First-principles data

With DFT-PBEsol, we obtain for ordered In0.5Ga0.5P0.5As0.5 [R3m, #160] a lowest optical phonon frequency at Γ (imaginary shown as negative) of 54.36 cm-1, an average linear thermal expansion coefficient at room temperature of 5.684 ppm/°C, a CTE perpendicular to c at room temperature of 5.794 ppm/°C, an α_c at room temperature of 5.464 ppm/°C, a mean Gruneisen parameter ⟨γ⟩ (300 K) of 0.726 and a Cp (300 K) of 45.98 J/(mol K).